First-principles data

r2SCAN predicts that VSb(SeO3)4 [No. 14] has a volume of 15 Å³ per atom.
r2SCAN gives Ba2LuTaO6 (barium lutetium tantalate) [No. 225] (remark: has imaginary modes) a highest phonon frequency of 825 cm-1.
r2SCAN gives AgGa(SeO4)2 [C2/m] a strongest infrared line of 778 cm-1, a strongest infrared line's intensity of 1658 km/mol, a total infrared intensity of 5998 km/mol and a highest polar longitudinal frequency of 966 cm-1.
r2SCAN+rVV10 gives Co2Cu5 [No. 71] a net moment of 0.5 μB per atom.
r2SCAN+rVV10 predicts that NH4K5Zn4Sn5S17 [No. 119] has an electrons per atom (filled shells, S 3p) of 4.9 and a band centre from the valence band top (filled shells, S 3p) of -1.78 eV.
r2SCAN predicts that CaCuSi2 [P21/m] has a colour CIELAB (L*) of 73, a colour CIELAB (a*) of 0.00, a colour CIELAB (b*) of -2 and a colour CIELAB (C*) of 2.
r2SCAN gives Sc2(HPO3)3 [P63/m] a bulk over shear modulus of 1.37, a longitudinal sound speed of 4.08 km/s, a transverse sound speed of 2.48 km/s, a mean sound speed of 2.74 km/s, a Debye temperature of 340 K and a minimum lattice thermal conductivity of 0.87 W/(m K).
isotropic Eliashberg theory in r2SCAN gives hafnium tin carbide MAX phase a superconducting temperature by isotropic Eliashberg theory in r2SCAN of 0.4 K.
r2SCAN gives RbAuO2 [No. 63] a mean electron mass of 1.40 electron masses.
r2SCAN predicts that NaCaRh4Ge4 [No. 123] has a unscreened plasma energy of free electrons of 4.18 eV, a least unscreened plasma energy over polarisations of 3.82 eV, a lowest plasmon of 14.90 eV, a sunlight absorbed by an opaque piece of 47 %, a daylight through a 10 nm film of 29 % and a width of hyperbolic range of 0.00 eV.
r2SCAN+U gives Li6NiFe(CO3)2(PO4)2 [No. 6] an energy of formation of -2.2 eV per atom.
r2SCAN+rVV10 shifted to the HSE06 gap predicts that AgInTeS [No. 9] has a refractive index at long wavelengths of 2.79, an electronic permittivity of 7.76, a refractive index at 589 nm of 3.11, a birefringence at long wavelengths of 0.033, a birefringence at 589 nm of 0.084 and an onset of direct absorption at 1 per μm of 1.30 eV.
mTASK predicts that the neutral Sb self-interstitial in Sc4C2SbP [No. 187] (32-site supercell) has a density of states within about 0.4 eV of the Fermi level of 0.160 states/eV per atom.
r2SCAN+U gives BaSrCoF6 [No. 163] an elastic constant (C11) of 88.5 GPa, an elastic constant (C12) of 54.8 GPa, an elastic constant (C13) of 46.7 GPa, an elastic constant (C33) of 49.3 GPa, an elastic constant (C44) of 29.9 GPa and an elastic constant (C15) of 7.1 GPa.
HSE06 gives PNF2 [Cmc21] a calculated band gap of 7.7 eV.
r2SCAN+U predicts that hexagonal lithium manganese borate (at a temperature of 600 K) has a median free path (heat carriers) of 12 nm, a median speed (heat carriers) of 3.9 km/s and a median lifetime (heat carriers) of 3.1 ps.
r2SCAN with HSE06 band edges gives an Al-on-N antisite defect in 3C-aluminum nitride (optimal growth conditions for forming the defect) (remark: further charges may be stable) a formation energy with Fermi level in mid gap of 6.06 eV.
r2SCAN predicts that the MgY3N (10-10) surface [No. 167] (5.9 Å thick film) has a work function of 2.9 eV.
r2SCAN+rVV10 shifted to the HSE06 gap gives C16H13ClINO [No. 2] a refractive index at 589 nm (at 40° from a) of 1.77, a refractive index at 589 nm (at 19° from c) of 2.00 and a refractive index at 589 nm (at 16° from b) of 2.03.
r2SCAN gives Ca2Pt3AgAl4 [P-4m2] a permittivity at 633 nm (ε1) of -14 and a permittivity at 633 nm (ε2) of 11.
PBEsol predicts that ordered Ga0.8Al0.2Sb [No. 82] has a transverse speed of sound in a polycrystal of 2.415 km/s and an elastic Debye temperature of 261.0 K.
r2SCAN and PBEsol+U gives MnMoN2 [Pbcm] a strongest infrared line of 529 cm-1, a strongest infrared line's intensity of 439 km/mol, a total infrared intensity of 1920 km/mol and a highest polar longitudinal frequency of 667 cm-1.
r2SCAN predicts that LaPd6Al4 [P-6m2] has an electrons per atom (filled shells, La 5d) of 2.1, a band centre from the Fermi level (filled shells, La 5d) of -2.53 eV, an electrons per atom (filled shells, La 4f) of 0.2, a band centre from the Fermi level (filled shells, La 4f) of -2.24 eV, an electrons per atom (filled shells, Pd 4d) of 9.3 and a band centre from the Fermi level (filled shells, Pd 4d) of -3.57 eV.
PBEsol gives the Ir2CoPt (11-20) surface [No. 160] (6.7 Å thick film) a calculated band gap of 0.0 eV.